DFT results

GGA-PBE run on orthorhombic Hf₂O₆Sn (Immm) finished: unit cell volume = 200.5 Å³, number of formula units Z = 2